Calculated properties

r2SCAN+rVV10 predicts that Sr₄H₄I₃Br (#156) has a V/N of 29.3 Å³ per atom.
r2SCAN predicts that LiCuO₂ (#166) has a maximum local magnetic moment of 1.01 μ_B, a spontaneous magnetization of 0.00 T and an energy gain of the FM state over the most stable alternative spin configuration of -12.1 meV per magnetic atom.
r2SCAN+rVV10 predicts that RbIBrCl (#8) has an enthalpy of formation of -1.17 eV/atom.
G0W0 with spin-orbit coupling predicts that CsBeH3 (Pmmn) has a theoretical bandgap energy of 5.95 eV.